Computed values

| crystal | symmetry | system | method | remark | result |
|---|---|---|---|---|---|
| BeZn3Se4 | I-42m | n-type carriers | HSE06 + SOC | - | Seebeck coefficient at 900 K (doping 1e+18 per cm³) -408 μV/K; Seebeck coefficient at 900 K (doping 1e+19 per cm³) -218 μV/K; Seebeck coefficient at 900 K (doping 1e+20 per cm³) -80 μV/K |
| Ru2CrNb3 | P4/mmm | - | DFT (r2SCAN) | - | volume 15.4 Å³/atom |
| Ga4HgAs4S | R3m | - | DFT (r2SCAN) | - | volume 23.3 Å³/atom |
| zinc-blende ZnSe | F-43m | Cl on Se's site next to a vacancy of Se | DFT (r2SCAN) | the host may rearrange around Cl_Se–v_Se(+1) | metastable transition level above valence band (+2/+1) 0.11 eV |
| MgCs2H4 | I4/mmm | ε_biax = +1.2% in the (100) plane | DFT (r2SCAN) | - | lowest optical phonon at the zone centre (negative if imaginary) 60.24 cm⁻¹; mean electronic relative permittivity 3.341; long-wavelength refractive index (mean over directions) 1.828 |
| AsS | Cmc21 | pressure: 4.5 GPa | HSE06+D3(BJ) | doubtful: it includes the strain energy of another functional's geometry | enthalpy relative to the C2/c structure 202.6 meV/atom |
| NiSiO3 | R-3 | temperature: 300, mass of: Si, mass: 178.5 | Boltzmann equation in r2SCAN+U, with Si's mass set to 178.5 | without scattering by spins | lattice thermal conductivity along b at 300 K by the Boltzmann equation in r2SCAN+U, with one element's mass changed 21.67 W/(m K); lattice thermal conductivity along c at 300 K by the Boltzmann equation in r2SCAN+U, with one element's mass changed 16.32 W/(m K) |
| Cs2ScTe3O12 | R-3m | - | hybrid DFT (HSE06) | - | calculated band gap 0.00 eV |
| In0.3125Ga0.6875P/AlAs0.625P0.375 heterojunction grown on GaAs(001) | - | - | HSE06 + SOC | - | electron barrier from the first layer into the second -0.288 eV; hole barrier from the first layer into the second 0.263 eV; calculated first layer's gap 1.960 eV; calculated second layer's gap 1.935 eV |
| PrCeH2Cl4 | P-6m2 | - | r2SCAN+rVV10 | - | mean Bader charge (Ce) 1.97 e; mean Bader charge (Pr) 2.04 e; mean Bader charge (H) -0.59 e; mean Bader charge (Cl) -0.71 e |
| ZnRh2Mg2 | P4/mbm | - | DFT (r2SCAN) | - | resistivity times mean free path along worst axis 41.0 ×10⁻¹⁶ Ω m² |
| IrRhWNb | I-4m2 | - | DFT (r2SCAN) | - | calculated band gap with spin-orbit coupling 0.00 eV |
| IrRuF6 | P312 | - | DFT (r2SCAN) | - | gap slope with pressure 2.2 meV/GPa; calculated gap slope with log volume -0.24 eV; calculated least direct gap slope with log volume 0.66 eV; log moment slope with log volume 0.35; hydrostatic bulk modulus 113 GPa |
| Ga3Zr5Hf | P63/mcm | - | DFT (r2SCAN) | - | mean interband ε2 from 800 to 2500 nm 23 |
| VK2SeS2 | P-1 | - | r2SCAN+rVV10 | - | nearest neighbours (V–S) 2.15 Å; nearest neighbours (V–Se) 2.28 Å; nearest neighbours (K–S) 3.15 Å |
| Zr2OS3 | C2/m | - | DFT (r2SCAN) | - | mean electron mass 2.10 m_e |
| FeLa2N3 | C2/c | - | DFT (r2SCAN) | - | mean Bader basin volume (La) 19.0 Å³; mean Bader basin volume (Fe) 9.7 Å³; mean Bader basin volume (N) 14.4 Å³ |
| Cu2CaSrO4 | I4/mmm | - | DFT-PBEsol | - | density of states within about 0.2 eV of the Fermi level 0.184 states/eV per atom |
| Ba0.5Sr1.5Nb5O9 | P4/mmm | random solid solution | DFT (r2SCAN) | - | volume 13.1 Å³/atom |
| RuMoGe | - | slab model of the (11-20) surface, ~8 Å thick, indexed on the ordered crystal's axes, outermost Ru replaced by W | DFT (LDA) | - | work function 5.07 eV |
| BiK3S3 | P213 | - | r2SCAN+rVV10 | - | energy of formation -1.15 eV/atom |
| AuLaO2 | Immm | at a temperature of 600 K | DFT (r2SCAN) | - | cubic forces at classical thermal displacements percent of harmonic 26; four phonon percent of heat carrying phonons scattering 16; tunnelling percent of conductivity 6 |
| TiP3TeO12 | R3c | - | DFT (r2SCAN) | - | elastic constant (C11) 186 GPa; elastic constant (C13) 74.9 GPa; elastic constant (C33) 62.9 GPa; elastic constant (C44) 61.1 GPa; elastic constant (C14) -10.4 GPa |
| AmZn5 | P6/mmm | - | DFT (r2SCAN) | - | mean Bader basin volume (Am) 22.6 Å³; mean Bader basin volume (Zn) 16.2 Å³ |
| Al2Cu3Ca | Cmcm | - | DFT (r2SCAN) | - | electrons per atom (filled shells, Cu 3d) 9.8; band centre from the Fermi level (filled shells, Cu 3d) -3.40 eV; electrons per atom (filled shells, Al 3p) 2.9; band centre from the Fermi level (filled shells, Al 3p) -3.21 eV |
| Rh4Cr3 | I4/mmm | - | LAK | - | density of states within about 0.2 eV of the Fermi level 0.878 states/eV per atom |
| Ca4BiAsO | I4mm | - | DFT (r2SCAN) | - | largest Pockels coefficient 1.58 pm/V; largest n3r 34.8 pm/V; largest n3r over the permittivity along the field 2.36 pm/V |
| TiSi2O6 | C2 | (001)-oriented surface | DFT (r2SCAN) | - | surface ionization energy 8.49 eV |
| Ba4Hf3Nb4O15 | P4/mmm | - | DFT (r2SCAN) | - | volume 14.0 Å³/atom |
| GaN (000-1) covered by Au5Sn | - | - | DFT (r2SCAN) | - | interface energy 0.84 J/m² |
| RuScY | P-62m | 99Ru Mössbauer spectrum | DFT (r2SCAN) | - | mean isomer shift against Ru metal 0.25 mm/s |
| Rb2CoH5 | P4/mmm | - | r2SCAN shifted to the HSE06 gap | - | refractive index at 589 nm (across c) 1.71; refractive index at 589 nm (along c) 1.77 |